Within HSE06, of the electrons alone, at long wavelengths, cubic pyrochlore bismuth pyrotitanate is found to have a birefringence δ of 0.000 and an index of refraction (n) of 2.575. Within r2SCAN, of the electrons alone, at long wavelengths, orthorhombic HfO(SeO3) (space group No. 62) is found to have a birefringence δ of 0.112 and an index of refraction (n) of 1.909.